DFT results

Ag (Fm-3m, no. 225) by EAM (force field) -> volume of the unit cell 68.42 Å³, number of atoms in the cell 4, volume per atom 17.10 Å³
NiAl2B2 (P4/mbm) by PET-OMat-S (machine-learned potential) -> volume of the unit cell (Z = 2) 97.46 Å³
AgAs4La2Ni3 (P-4m2, no. 115) by MACE-MPA-0 (machine-learned potential) -> volume of the unit cell 183.5 Å³, number of atoms in the cell 10, volume per atom 18.35 Å³
I2Zn (R-3m, no. 166) by vdW-DF2 -> volume of the unit cell (hexagonal axes, Z = 3) 324.8 Å³
Li4Ge2S5O (Cm) by DFT-PBEsol -> volume of the unit cell (Z = 2) 426.7 Å³
CuSbS2 (Cc) by DFT (r2SCAN) -> volume of the unit cell (Z = 8) 689.9 Å³, volume per atom 21.56 Å³
Ba2BiLuO6 (Fm-3m, no. 225) by r2SCAN+D3(BJ) -> volume of the unit cell 615.5 Å³, number of formula units Z 4
S7SeSn2Ta2 (P3m1, no. 156) by rVV10 -> volume of the unit cell 265.8 Å³, number of atoms in the cell 12, volume per atom 22.15 Å³